Computed values

- B8O3S6 in P321: r2SCAN+rVV10 net moment per formula unit 0.00 μB
- CdClF in R-3m: r2SCAN+rVV10 net moment per formula unit 0.00 μB